DFT results

We ran hybrid DFT (HSE06) on K4ZnF6 (R-3c) and found that its theoretical band gap is 7.3 eV.

When CuPbMg2O4 (Pmm2) (keeping the CdPbMg2O4 lattice) is calculated with hybrid DFT (HSE06), the theoretical band gap is 1.9 eV.

When Zn3Hg2STe4 (R3m) is calculated with hybrid DFT (HSE06), the theoretical band gap is 0.6 eV.

We ran DFT (r2SCAN) on B4 MgO and found that its theoretical band gap is 4.2 eV. In experiments on MgO (Fm-3m), the band gap is 7.83 eV.

We ran hybrid DFT (HSE06) on TmAu3 (Pmmn) (remark: 4f levels left out) and found that its theoretical band gap is 0.0 eV.

When Sr3Ag3Ga8 (Immm) is calculated with DFT (r2SCAN), the theoretical band gap is 0.0 eV.

We ran hybrid DFT (HSE06) on Cs8PtAu6 (Fm-3m) and found that its theoretical band gap is 1.7 eV.

We ran B3LYP on chalcopyrite CuFeS2 and found that its theoretical band gap is 1.8 eV. Measurements on it find a band gap of 0.53 eV (chalcopyrite, 298 K).

We ran r2SCAN+rVV10 on CdBrCl (P3m1) and found that its theoretical band gap is 3.5 eV.

When CoSnCl5F (P1) (1 GPa) is calculated with hybrid DFT (HSE06), the theoretical band gap is 3.5 eV.

When Ba3PtO5 (P4/mbm) is calculated with hybrid DFT (HSE06), the theoretical band gap is 0.2 eV.

When AlAsO4 (C2221) (-3% biaxial strain in the (001) plane, other dimensions held) is calculated with HSEsol, the theoretical band gap is 6.2 eV.

When HfGe2O6 (C2/c) is calculated with hybrid DFT (HSE06), the theoretical band gap is 6.0 eV.

When NaHf2N3 (P-3m1) is calculated with DD-r2SCANH, the theoretical band gap is 3.2 eV.

When ZnRhSnS4 (Imma) is calculated with hybrid DFT (HSE06), the theoretical band gap is 0.0 eV.

We ran hybrid DFT (HSE06) on Rb3IrO2 (Pnnm) and found that its theoretical band gap is 2.6 eV.